First-principles data

## ZrC(100) (Fm-3m) covered by HfN(100) (Fm-3m)
r²SCAN+rVV10 results
work of separation W_sep: 4.48 J/m²
closest atomic contact across the interface: 2.22 Å
work function of the film minus that of the substrate: -1.74 eV

## orthorhombic V3CP [Pnma]
r²SCAN results
ħω_p: 2.70 eV
root-mean-square Fermi velocity: 2.16 ×10⁵ m/s
ρ0λ product: 16.1 ×10⁻¹⁶ Ω m²
minimum unscreened plasma frequency: 2.58 eV
max. plasma freq.: 2.87 eV
ρ × λ (best axis): 14.5 ×10⁻¹⁶ Ω m²

## Sr2ZnPBi [Cmc21], Te substituting for P, 16.7% Te
r²SCAN+D3(BJ)-ATM results
computed HOMO-LUMO gap: 0.000 eV

## CaPt2Si2 [I4/mmm]
r²SCAN results
L* (CIELAB colour): 80
a* (CIELAB colour): -1
colour coordinate b*: 20
CIELAB chroma C*: 20